DFT results

| crystal | space group | theory | ratio of the lowest phonon gap's upper edge to its lower (1 if there is no gap) by PBEsol | zero-point energy by PBEsol [meV per atom] | vibrational entropy at 298 K by PBEsol [J/(mol K)] |
|---|---|---|---|---|---|
| Sc2GaAl | Cmcm | PBEsol, harmonic | 1 | 34.3 | 122.4 |